{"formula": "F6 Mo1 Sr1", "sg": "P-1", "xc": "r²SCAN+U", "total magnetic moment per atom [μB per atom]": 0.0}
{"formula": "YMg2Ag", "sg": "Cmcm", "xc": "r²SCAN", "interband imaginary permittivity ε″ at 0.5 eV": 74, "interband imaginary permittivity ε″ at 0.75 eV": 51, "interband imaginary permittivity ε″ at 1 eV": 33, "interband imaginary permittivity ε″ at 1.25 eV": 32, "interband imaginary permittivity ε″ at 1.5 eV": 29, "interband imaginary permittivity ε″ at 2 eV": 17}
{"formula": "Ag1 Cd1 Cu1 Si1 Te4", "sg": "I-4", "xc": "r²SCAN+rVV10", "max. principal κ_L (300 K, BTE, r2SCAN) [W m-1 K-1]": 2.09}
{"formula": "AgBi2SbTe4", "sg": "P2/m", "xc": "r²SCAN+rVV10", "Ag-4d N(E_F) per eV per Ag atom": 0.019, "Bi-6s N(E_F) per eV per Bi atom": 0.012, "Bi-6p N(E_F) per eV per Bi atom": 0.81, "Sb-5s N(E_F) per eV per Sb atom": 0.023, "Sb-5p N(E_F) per eV per Sb atom": 0.91, "Te-5s N(E_F) per eV per Te atom": 0.055}
{"formula": "C15H10N4", "sg": "P-1", "xc": "r²SCAN+rVV10", "ΔH_f [eV/atom]": 0.2}
{"formula": "Br2 Fr1 K2 O1 Rb1", "sg": "I4mm", "xc": "PBEsol", "remark": "doubtful", "static ε_r": 8}
{"formula": "Ni14CuAl", "sg": "Amm2", "xc": "r²SCAN", "d_NN(Ni–Al) [angstrom]": 2.46, "d_NN(Ni–Cu) [angstrom]": 2.46, "minimum Ni–Ni interatomic distance [angstrom]": 2.46}
{"formula": "trigonal GST", "xc": "r²SCAN+rVV10", "DOS at E_F [per eV per atom]": 0.058}
{"formula": "Ca2 Ir2 Mg3", "sg": "C2/m", "xc": "r²SCAN", "second-order elastic constant C46 [GPa]": 2.2}
{"formula": "Cl4 Na1 Sc1", "sg": "Pbcn", "xc": "r²SCAN+rVV10", "incompressibility [GPa]": 24}
{"formula": "La1 Mg1 Si2 Zn2", "sg": "P-3m1", "xc": "r²SCAN", "Mg quadrupolar coupling constant C_Q (absolute value) [MHz]": 1.71, "position of the highest-frequency peak in the magnesium NQR spectrum [MHz]": 0.513, "electric field gradient (EFG) V_zz at zinc nuclei [×10²¹ V/m²]": 4.88, "Zn quadrupolar asymmetry parameter η_Q": 0.00, "Zn quadrupolar coupling constant C_Q (absolute value) [MHz]": 14.4, "position of the highest-frequency peak in the zinc NQR spectrum [MHz]": 4.32}
{"formula": "Bi3TiSbO9", "sg": "P21", "xc": "r²SCAN", "remark": "signs depend on the cell's orientation", "piezoelectric constant e14 [C/m²]": -0.45, "piezoelectric constant e16 [C/m²]": 1.73, "piezoelectric constant e21 [C/m²]": 3.26, "piezoelectric constant e22 [C/m²]": 4.46, "piezoelectric constant e23 [C/m²]": 2.40, "piezoelectric constant e25 [C/m²]": -0.50}
{"formula": "Co1 Mn1 Ta1", "sg": "Imma", "xc": "r²SCAN with spin–orbit coupling", "μ₀M_spin [T]": 0.93}
{"formula": "ordered Mg0.75Zn0.25S", "sg": "P-43m", "xc": "r²SCANh", "calculated min. direct gap [eV]": 4.21, "density ρ [g/cm³]": 2.53, "decomposition energy (negative if stable) [meV per atom]": 35}
{"formula": "BaMgPdZn2", "sg": "Imm2", "xc": "r²SCAN", "ΔH_f [eV/atom]": -0.4}
{"formula": "Sr2CuGaO3S", "sg": "P4/nmm", "xc": "r²SCAN", "dω_max/dP [cm-1/GPa]": 4.0, "γ_i of the highest-frequency mode": 0.63, "γ_min for phonon modes with ω ≥ 50 cm-1": 0.58, "bulk modulus [GPa]": 103}
{"formula": "melt-quenched amorphous Ga15Ge20Se65 (at.%)", "xc": "r²SCAN+rVV10", "remark": "a learned potential made the glass; this method failed its lab check; its conductivities tend to be low", "vibrational thermal conductivity at 600 K in the Allen–Feldman model [W m-1 K-1]": 0.177}
{"formula": "Ba2 O6 Pa1 Tl3", "sg": "C2/m", "xc": "HSE06", "calculated min. direct gap [eV]": 3.06, "calculated band-gap energy (incl. SOC) [eV]": 2.71, "calculated SOC-corrected minimum direct gap [eV]": 2.90}
{"formula": "Ca1 F8 In2", "sg": "C2/m", "case": "F vacancy (V(F)), Wyckoff 4i, x = 0.19, y = 0, z = 0.81, growth conditions giving the defect its lowest formation energy", "xc": "r²SCAN with HSE06 band edges", "formation energy in the +1 charge state with the Fermi level at the valence band maximum [eV]": -4.25, "formation energy in the 0 charge state with the Fermi level at the valence band maximum [eV]": 1.45, "formation energy in the -1 charge state with the Fermi level at the valence band maximum [eV]": 7.25}
{"formula": "C1 Hf2 Mg1", "sg": "R3m", "xc": "r²SCAN+SOC", "calculated band gap E_g [eV]": 0.0}
{"formula": "Al2 Ca1 Cu3", "sg": "P6/mmm", "xc": "r²SCAN", "Cu quadrupolar coupling constant C_Q (absolute value) [MHz]": 5.62, "position of the highest-frequency peak in the copper NQR spectrum [MHz]": 3.02, "electric field gradient (EFG) V_zz at aluminum nuclei [×10²¹ V/m²]": -2.24, "Al quadrupolar asymmetry parameter η_Q": 0.00, "Al quadrupolar coupling constant C_Q (absolute value) [MHz]": 7.95, "position of the highest-frequency peak in the aluminum NQR spectrum [MHz]": 2.39}
{"formula": "La4 Mn1 O1 Se6", "sg": "P6_3mc", "xc": "r²SCAN", "ferroelectric switching barrier (upper bound) [meV per atom]": 138, "upper bound to the double-well depth of the polar distortion [meV per atom]": 138, "upper bound on the ideal switching field [MV/cm]": 99.4, "E_nonpolar − E_polar [meV per atom]": 138}
{"formula": "carbon diselenide", "sg": "P-3m1", "xc": "RPA@r²SCAN", "ΔH_f [eV/atom]": 1.5}
{"formula": "Bi10 Ca2 O17", "sg": "Cm", "xc": "r²SCAN+rVV10", "m_e* along b [m0]": 1.2, "m_e* (19° from [100]) [m0]": 1.5, "electron m* at 19° relative to the a–b plane normal [m0]": 2.2}